Computed values

Formula & Symmetry & Theory & Result \\
\hline
CdPb2S2Se & P1 & PBEsol & cell volume (6 atoms) 153.9 Å³ \\
Ra2LiPO2N2 & Cmc2_1 & r2SCAN+rVV10 & cell volume V (32 atoms) 498.9 Å³ \\
AlGa4As5 & I-4m2 & PET-MAD-S 1.6 (machine-learned potential) & cell volume V 456.9 Å³; number of formula units Z 2 \\
cubic ScF3 & - & r2SCAN+rVV10 & unit cell volume (Z = 1) 65.08 Å³ \\
Zn3Cu2Ca & P6/mmm & r²SCAN & unit cell volume (Z = 1) 96.48 Å³ \\
TiNiSi & P4/nmm & MACE-MPA-0 (machine-learned potential) & unit cell volume 80.56 Å³; number of atoms in the cell 6 \\
CrFrBr3 & C2/m & r2SCAN+U+rVV10 & cell volume 645.8 Å³; number of atoms in the cell 20 \\
Mg2PN3 & Cmc21 & vdW-DF3-opt2 & unit cell volume 262.2 Å³; number of atoms in the cell 24 \\
CrFeCoGe & Imm2 & r²SCAN & volume of the conventional unit cell 94.32 Å³; number of formula units Z 2; volume per atom 11.79 Å³ \\
Hf3Te5 & R-3m & r2SCAN+rVV10 & conventional cell volume (hexagonal axes, Z = 3) 703.4 Å³ \\
Ir3La6O & Cmc2_1 & r²SCAN & unit cell volume (40 atoms) 1132 Å³ \\
ZrScN2 & P4/mmm & r2SCAN+SOC & unit cell volume (4 atoms) 46.76 Å³ \\
Pd6Si2B & P-62m & r²SCAN & unit-cell volume 118.6 Å³; number of atoms in the cell 9 \\
Ti2Rb3Cl9 & Cmc2_1 & r2SCAN+U+rVV10 & volume of the unit cell 1505 Å³; number of formula units Z 4; volume per atom 26.88 Å³ \\
SnHgAsSb & R3m & PET-OMat-S (machine-learned potential) & volume of the conventional unit cell (hexagonal axes, 12 atoms) 398.2 Å³; volume per atom 33.18 Å³ \\
AlIn2Sb3 & I-4m2 & rev-vdW-DF2 & unit cell volume (12 atoms) 411.8 Å³ \\